DFT results

We ran r2SCAN on CoIrAl2 [Fm-3m, no. 225] (remark: metallic, and in good metals electrons carry most of the heat) and found that its electronic thermal conductivity κe at 300 K estimated using the Wiedemann-Franz law is 160 W/m-K, its B/G ratio is 2.02, its P-wave velocity VP is 5.79 km s⁻¹, its shear-wave speed cs is 3.16 km s⁻¹, its mean sound speed is 3.53 km s⁻¹, its Debye temp. is 451 K and its minimum lattice thermal conductivity is 1.2 W/m-K.

We ran r2SCAN on Mg2IrAl3 [P6_3/mmc, no. 194] (remark: metallic, and in good metals electrons carry most of the heat) and found that its electronic thermal conductivity κe at 300 K estimated using the Wiedemann-Franz law is 29 W/m-K, its B/G ratio is 1.78, its P-wave velocity VP is 5.94 km s⁻¹, its shear-wave speed cs is 3.36 km s⁻¹, its mean sound speed is 3.74 km s⁻¹, its Debye temp. is 436 K and its minimum lattice thermal conductivity is 1.1 W/m-K.

We ran r2SCAN on orthorhombic nickel germanide (remark: metallic, and in good metals electrons carry most of the heat) and found that its electronic thermal conductivity κe at 300 K estimated using the Wiedemann-Franz law is 67 W/m-K, its B/G ratio is 2.10, its P-wave velocity VP is 5.46 km s⁻¹, its shear-wave speed cs is 2.95 km s⁻¹, its mean sound speed is 3.29 km s⁻¹, its Debye temp. is 413 K and its minimum lattice thermal conductivity is 1.1 W/m-K.

When SrLaZn2Si2 [P-3m1] is calculated with r2SCAN (remark: metallic, and in good metals electrons carry most of the heat), the electronic thermal conductivity κe at 300 K estimated using the Wiedemann-Franz law is 9.7 W/m-K, the B/G ratio is 1.32, the P-wave velocity VP is 5.19 km s⁻¹, the shear-wave speed cs is 3.19 km s⁻¹, the mean sound speed is 3.52 km s⁻¹, the Debye temp. is 367 K and the minimum lattice thermal conductivity is 0.79 W/m-K.

When LuNi4Sn [F-43m, no. 216] is calculated with r2SCAN (remark: metallic, and in good metals electrons carry most of the heat), the electronic thermal conductivity κe at 300 K estimated using the Wiedemann-Franz law is 18 W/m-K, the B/G ratio is 2.70, the P-wave velocity VP is 4.74 km s⁻¹, the shear-wave speed cs is 2.36 km s⁻¹, the mean sound speed is 2.65 km s⁻¹, the Debye temp. is 328 K and the minimum lattice thermal conductivity is 0.91 W/m-K.

When Y2AgIn [Fm-3m, no. 225] is calculated with r2SCAN (remark: metallic, and in good metals electrons carry most of the heat), the electronic thermal conductivity κe at 300 K estimated using the Wiedemann-Franz law is 13 W/m-K, the B/G ratio is 2.06, the P-wave velocity VP is 4.14 km s⁻¹, the shear-wave speed cs is 2.25 km s⁻¹, the mean sound speed is 2.51 km s⁻¹, the Debye temp. is 254 K and the minimum lattice thermal conductivity is 0.56 W/m-K.

We ran r2SCAN on LaIr2Ge2 [P4/nmm] (remark: metallic, and in good metals electrons carry most of the heat) and found that its electronic thermal conductivity κe at 300 K estimated using the Wiedemann-Franz law is 15 W/m-K, its B/G ratio is 2.83, its P-wave velocity VP is 4.48 km s⁻¹, its shear-wave speed cs is 2.19 km s⁻¹, its mean sound speed is 2.47 km s⁻¹, its Debye temp. is 276 K and its minimum lattice thermal conductivity is 0.70 W/m-K.

We ran r2SCAN on Hf2ZrCu [P4/mmm, no. 123] (remark: metallic, and in good metals electrons carry most of the heat) and found that its electronic thermal conductivity κe at 300 K estimated using the Wiedemann-Franz law is 15 W/m-K, its B/G ratio is 2.23, its P-wave velocity VP is 4.14 km s⁻¹, its shear-wave speed cs is 2.19 km s⁻¹, its mean sound speed is 2.45 km s⁻¹, its Debye temp. is 270 K and its minimum lattice thermal conductivity is 0.65 W/m-K.

When Li3Pb [Fm-3m] is calculated with r2SCAN (remark: metallic, and in good metals electrons carry most of the heat), the electronic thermal conductivity κe at 300 K estimated using the Wiedemann-Franz law is 47 W/m-K, the B/G ratio is 1.59, the P-wave velocity VP is 3.14 km s⁻¹, the shear-wave speed cs is 1.84 km s⁻¹, the mean sound speed is 2.04 km s⁻¹, the Debye temp. is 229 K and the minimum lattice thermal conductivity is 0.54 W/m-K.

When α-Ti [P63/mmc] (at 300 K) is calculated with r2SCAN (remark: metallic, and in good metals electrons carry most of the heat; the lattice part leaves out scattering by electrons, so may be too high), the electronic thermal conductivity κe at 300 K estimated using the Wiedemann-Franz law is 16 W/m-K, the phonon thermal conductivity is 16 W/m-K, the isotopically pure lattice thermal conductivity is 16 W/m-K, the phonon thermal conductivity for a grain size of 100 nm is 13 W/m-K, the phonon thermal diffusivity Dph is 7.0 mm²/s, the CV is 2.23 MJ/(m³ K) and the heat-capacity-weighted phonon–phonon linewidth in per cent of frequency is 1.6. In experiments on it, the thermal conductivity is 21.9 W/(m K) (hcp).

When tetragonal Nb3Si (at 300 K) is calculated with r2SCAN (remark: metallic, and in good metals electrons carry most of the heat; the lattice part leaves out scattering by electrons, so may be too high), the PBEsol Wiedemann-Franz electronic thermal conductivity κel at 300 K is 6.6 W/m-K, the a-axis lattice thermal conductivity of a single 100 nm grain is 5.2 W/m-K, the lattice contribution to the thermal conductivity along b within one grain of size 100 nm is 5.2 W/m-K and the phonon thermal conductivity in the c direction inside one 100 nm grain is 7.0 W/m-K.

When V4GePN2 [P-6m2, no. 187] is calculated with r2SCAN (remark: metallic, and in good metals electrons carry most of the heat), the electronic thermal conductivity κe at 300 K estimated using the Wiedemann-Franz law is 16 W/m-K, the B/G ratio is 1.75, the P-wave velocity VP is 6.74 km s⁻¹, the shear-wave speed cs is 3.84 km s⁻¹, the mean sound speed is 4.27 km s⁻¹, the Debye temp. is 564 K and the minimum lattice thermal conductivity is 1.6 W/m-K.